{"formula": "InSb₃F₁₈", "sg": "P-3c1", "xc": "r2SCAN+rVV10", "mean phonon frequency (In) [cm-1]": 176, "mean phonon frequency (Sb) [cm-1]": 237, "mean phonon frequency (F) [cm-1]": 327}